Calculated properties

BaCu4Si (P-6m2) by DFT (r2SCAN) -> conventional cell volume (6 atoms) 101.9 Å³
TaNbAsP (Imm2) by PET-OMAD-S (machine-learned potential) -> cell volume V 130.8 Å³, number of formula units Z 2
LiBaBi (P-62m) by DFT (r2SCAN) -> volume of the unit cell (9 atoms) 306.6 Å³
MoGeSi (I4mm) by PET-MAD-S 1.6 (machine-learned potential) -> volume of the unit cell (Z = 2) 84.70 Å³
CsAu2I3 (Cmcm) by DFT (PBE) -> cell volume 1022 Å³, number of formula units Z 4, volume per atom 42.59 Å³
Mg2ZrGeO6 (R3) by AM05 -> unit cell volume (hexagonal axes) 321.9 Å³, number of atoms in the cell 30
CaPbTi2O6 (Amm2) by r²SCAN+rVV10 -> volume of the unit cell (20 atoms) 248.0 Å³
Li2CoGeO4 (P2/m) by rigid-ion Morse (force field) -> unit-cell volume 71.61 Å³, number of atoms in the cell 8
GaB3As2BiSb (Cm) by DFT (PBEsol) -> unit cell volume (Z = 2) 297.7 Å³
CuCd2GaSe4 (Fmm2) by PET-OMat-S (machine-learned potential) -> cell volume V (32 atoms) 833.8 Å³
Na8Tl7Ni8GaF48 (P312) by hybrid DFT (HSE06) -> unit cell volume 1017 Å³, number of atoms in the cell 72
B4NAs3 (R3m) by DFT (PBEsol) -> cell volume V (hexagonal axes, 24 atoms) 286.7 Å³
Ba2AgN (R3m) by DFT (PBEsol) -> cell volume V (hexagonal axes) 329.9 Å³, number of formula units Z 3
YCo2In5 (Immm) by DFT (r2SCAN) -> unit cell volume 336.2 Å³, number of formula units Z 2, volume per atom 21.01 Å³
six-layer hexagonal BaRuO3 by DFT (PBEsol) -> unit cell volume (30 atoms) 387.3 Å³, volume per atom 12.91 Å³
A15 Ta3Au (Pm-3n) by DFT (PBEsol) -> volume of the conventional unit cell (8 atoms) 138.8 Å³